Simulation summary

Sc2Sn2Ta2N3 (#164)
functional: DFT-r2SCAN
net magnetic moment: 0.00 μB/formula unit

Mn2ZnAl (P4/mmm)
functional: DFT-PBE
remark: other calculations of this phase find no net moment
net magnetic moment: 5.06 μB/formula unit